Simulation summary

r2SCAN+rVV10 run on rhombohedral CsRuBr6 [R-3m, rhombohedral] finished: volume of the unit cell (hexagonal axes) = 829.7 Å³, number of formula units Z = 3
PBE+D3(BJ) run on monoclinic ordered Hf0.5Zr0.5Se2 [P21/m, monoclinic] finished: volume of the unit cell (12 atoms) = 291.6 Å³, volume per atom = 24.30 Å³
r2SCAN+rVV10 run on AgW19Te6Se32 [R3] finished: volume of the unit cell (hexagonal axes) = 4113 Å³, number of formula units Z = 3, volume per atom = 23.64 Å³
DFT-r2SCAN run on rhombohedral Co4GaGe3 [R3, rhombohedral] finished: volume of the unit cell (hexagonal axes, 24 atoms) = 293.8 Å³, volume per atom = 12.24 Å³